Calculated properties

Task: estimate the DFT (r2SCAN) result for monoclinic PbP2O6 in P21/c.
Answer: me* 1.00 m_e

Q: What does hybrid DFT (HSE06) give for hexagonal KPtH3 in P63/mmc?
A: The calculated band gap is 0.00 eV.

Q: What does hybrid DFT (HSE06) give for the (010) surface of triclinic ScPS4 in P-1 (outermost layer S, subsurface S and P, from the bulk band edges)?
A: The conduction band minimum below the vacuum level is 4.45 eV.

Task: estimate the r2SCAN + spin-orbit coupling result for monoclinic FeCo4Ge in C2/m.
Answer: spin contribution to the magnetization 1.64 T